First-principles data

CrNiAl₁₂ in Amm2, No. 38 by DFT-r2SCAN => magnetic moment per atom 0.00 Bohr magnetons per atom
TlCd₂AuS₄ in I4/m, No. 87 by DFT-r2SCAN => magnetic moment per atom 0.00 Bohr magnetons per atom
FeCo₂B in Pnma, No. 62, biaxially strained by +0.5% in the (100) plane by DFT-r2SCAN => magnetic moment per atom 1.35 Bohr magnetons per atom
V₄Fe₃Co₃Al₂ in I4/mmm, No. 139 by DFT (LDA) => magnetic moment per atom 0.29 Bohr magnetons per atom
Ir₄CoAl₅ in P4/mmm, No. 123 by DFT-PBEsol => magnetic moment per atom 0.02 Bohr magnetons per atom
GeV3O9 in Cc by r2SCAN+U (remark: the magnetic order is undecided) => magnetic moment per atom 0.08 Bohr magnetons per atom
YFeSb₂ in P4/nmm, No. 129 by DFT-r2SCAN => magnetic moment per atom 0.77 Bohr magnetons per atom
Sc₂WNiOs₄B₂ in P4/mbm, No. 127 by DFT-r2SCAN => magnetic moment per atom 0.00 Bohr magnetons per atom
Rh₃Pt₇ in C2/m, No. 12 by DFT-r2SCAN => magnetic moment per atom 0.56 Bohr magnetons per atom
BeCdGe₂As₄ in I4̄, No. 82 by r2SCANh => magnetic moment per atom 0.00 Bohr magnetons per atom
manganese(II) hydrogen sulfate in P2₁/c, No. 14 by r2SCAN+U => magnetic moment per atom 0.00 Bohr magnetons per atom
3R-ZrCl2 in R3m by DFT-r2SCAN => magnetic moment per atom 0.00 Bohr magnetons per atom
ScTiMn₄ in F4̄3m, No. 216 by mBEEF (remark: doubtful) => magnetic moment per atom 0.56 Bohr magnetons per atom
Ba₃SrMo₄O₁₆ in P4̄, No. 81 by r2SCAN+U => magnetic moment per atom 0.00 Bohr magnetons per atom
Zn3Al2SiO8 in C2/m by DFT-r2SCAN => magnetic moment per atom 0.00 Bohr magnetons per atom
Sb2Te3 in C2/m by r2SCAN+rVV10 => magnetic moment per atom 0.00 Bohr magnetons per atom
cadmium hydroxyfluoride in Pnma, No. 62 by r2SCAN+rVV10 => magnetic moment per atom 0.00 Bohr magnetons per atom
SrNiIO6 in C2 by DFT-r2SCAN => magnetic moment per atom 0.11 Bohr magnetons per atom
Y₃CoSn in P2₁/m, No. 11 by DFT-r2SCAN => magnetic moment per atom 0.41 Bohr magnetons per atom
silver bifluoride in P6̄m2, No. 187 by DFT-r2SCAN => magnetic moment per atom 0.00 Bohr magnetons per atom
BaCo₂Sn₂ in I4/mmm, No. 139, using the BaIr₂Sn₂ cell parameters by DFT-HSE06 (remark: doubtful: the run may have ended in a false, metastable or unconverged electronic or spin state) => magnetic moment per atom 0.92 Bohr magnetons per atom
Ra₂As in P3̄m1, No. 164 by r2SCAN+rVV10 => magnetic moment per atom 0.00 Bohr magnetons per atom
WNiB₂ in Pmma, No. 51 by DFT-r2SCAN => magnetic moment per atom 0.00 Bohr magnetons per atom
C14H19N2O2 in Cc by r2SCAN+rVV10 => magnetic moment per atom 0.03 Bohr magnetons per atom